InAl4N2Sb3 in No. 160; r2SCAN; unit cell volume (hexagonal axes): 664.0 Å³; number of atoms in the cell: 30
ZrSi5C6 in No. 146; r2SCAN; unit cell volume (hexagonal axes): 402.4 Å³; number of atoms in the cell: 36
CaRhGa3 in No. 107; PET-OMat-S (machine-learned potential); unit cell volume: 197.8 Å³; number of atoms in the cell: 10
trigonal BaSi2 in P-3m1; vdW-DF-cx; unit cell volume (Z = 1): 74.55 Å³; volume per atom: 24.85 Å³
IrRhCdAl in F-43m; HSE06; unit cell volume (16 atoms): 236.9 Å³
KCu5S3 in No. 39; r2SCAN; unit cell volume (Z = 4): 583.2 Å³
Ga4AlAs5 in No. 8; PET-MAD-S 1.6+D3(BJ) (machine-learned potential); unit cell volume: 449.3 Å³; number of formula units Z: 2
TaWN2 in No. 44; PET-OMat-S (machine-learned potential); unit cell volume: 85.48 Å³; number of formula units Z: 2
TaNiSe3 in No. 40; r2SCAN+rVV10; unit cell volume (20 atoms): 449.6 Å³; volume per atom: 22.48 Å³
Ta4Ni in Fmmm; SOGGA; unit cell volume (20 atoms): 323.1 Å³
ZrGe3O8 in Cmmm; rigid-ion Morse (force field); unit cell volume (Z = 2): 245.5 Å³
In2AgF3 in No. 164; PBEsol; unit cell volume (Z = 1): 102.8 Å³
Nb2WCN2 in No. 38; PBEsol; unit cell volume (12 atoms): 127.2 Å³
Na2Hf3Cl8 in No. 160; PBEsol; unit cell volume (hexagonal axes): 873.9 Å³; number of formula units Z: 3
WZr3Se8 in No. 25; GFN1-xTB (tight binding) (remark: doubtful: it relaxed to a cell whose proportions differ from the given one's by over 8%); unit cell volume (12 atoms): 271.1 Å³; volume per atom: 22.59 Å³
Pb2WTeO8 in No. 82; LAK; unit cell volume (Z = 2): 377.0 Å³; volume per atom: 15.71 Å³